{"formula": "InAlN2", "sg": "Pmn21", "xc": "GGA-PBEsol", "m_e* [m_e]": 0.18}
{"formula": "lead iodide", "sg": "P42/nmc", "xc": "r²SCAN+rVV10", "ρ [g/cm3]": 6.17, "decomposition energy (negative if stable) [meV per atom]": 104, "cohesive energy E_c [eV per atom]": 2.63, "observed": "PbI2 (P-3m1): cohesive energy = 2.02 eV per atom (heats of formation); PbI2 (hexagonal (brucite type), P-3m1): density = 6.16 g/cm³"}
{"formula": "SrMg2Cd", "sg": "Cmcm", "xc": "r²SCAN, from the optical spectrum", "plasma frequency of the conduction electrons [eV]": 4.23}
{"formula": "RbLi4F5", "sg": "P4/nmm", "xc": "r²SCAN0", "calculated direct band gap [eV]": 11.34, "ρ [g/cm3]": 3.34, "decomposition energy (negative if stable) [meV per atom]": 36}